DFT results

DFT-r2SCAN run on Ga₂GeLaPt (001) (I4mm), La-terminated, with Ge beneath and, on the other side, Pt-terminated, with 2 Ga beneath finished: mean E_surf = 1.44 J m-2, average isotropic surface stress (positive = tensile) = -0.1 N/m
r2SCAN+SOC run on C₃Ho₂Mo₂ (C2/m) (remark: The undoped crystal's own electrons and holes change the coefficient by 10 μV/K or more up to 10²¹ per cm³ at 300 K, up to 10²¹ at 600 K and up to 10²¹ at 900 K, and the second set's often at heavier doping and lower temperature too. Those values, of which some even have their sign reversed, hang on the overlap, and on giving electrons and holes the same relaxation time. r2SCAN can close a real gap) finished: intrinsic thermopower at 300 K with a scattering rate proportional to the density of states = 0 μV K⁻¹, intrinsic thermopower at 600 K with a scattering rate proportional to the density of states = -1 μV K⁻¹, intrinsic thermopower at 900 K with a scattering rate proportional to the density of states = 0 μV K⁻¹
DFT-r2SCAN run on Cu₄Ni₈Y₅ (Imm2) finished: mass per unit volume = 7.19 g/cm3, energy above the lowest-energy combination of other phases = 45 meV atom⁻¹, cohesive energy of the solid = 4.59 eV/atom, density of states at the Fermi energy = 0.50 per eV per atom
DFT-r2SCAN run on CrLa₂S₆Sc (P2₁/c) finished: energy separation to the next valence band of the same spin = 0.06 eV
r2SCAN+rVV10 run on CuLaSeTe (011) (P2₁/c), Cu-terminated, with Te beneath finished: surface relaxation Δz of the outer Cu atoms (relative to the slab center, outward positive) = -1.37 Å
r2SCAN+rVV10 with HSE06 band edges run on Ca₃SrTe₄ (Cmmm), antisite Ca on the Sr sublattice (Ca_Sr), defect formation energy minimized over growth conditions finished: E_form (EF at midgap) = -0.06 eV
DFT-HSE06 run on CN₂TaTi₂ (Imm2) finished: enthalpy of formation = -1.42 eV/atom
r2SCAN+U and HSE06 run on FeMgO₇P₂ (P1̄) finished: highest polar LO phonon frequency = 1249 cm⁻¹